## Nd₂MoN₄ [Fddd]
r²SCAN results
nearest neighbours (Mo–N): 1.86 Å
nearest neighbours (Nd–N): 2.44 Å

## C₁₂H₁₄CoN₄O₆ [P1̄]
r²SCAN+rVV10 results
elastic constant (C11): 41.3 GPa
elastic constant (C12): 15.5 GPa
elastic constant (C13): 19.6 GPa
elastic constant (C22): 21.4 GPa
elastic constant (C23): 12.6 GPa
elastic constant (C33): 41.4 GPa